{"formula": "Mn2Sn3O8", "sg": "C2/m", "case": "(100) surface, 10.0 Å film", "xc": "HSE12s", "calculated VBM–CBM gap [eV]": 2.98}
{"formula": "Al1 Ir1 La1", "case": "(010) surface slab, about 8 Å thick (on the ordered crystal's own axes), with In for the outermost Al", "xc": "DFT-HSE06", "calculated VBM–CBM gap [eV]": 0.00}
{"formula": "Ag1 Au6 In2", "case": "(100) surface slab, about 9 Å thick, with Cu for the outermost In", "xc": "HSEsol", "calculated VBM–CBM gap [eV]": 0.00}
{"formula": "In1 Ir1 La2 Zn1", "sg": "P2_1/m", "xc": "DFT-r2SCAN", "calculated VBM–CBM gap [eV]": 0.00}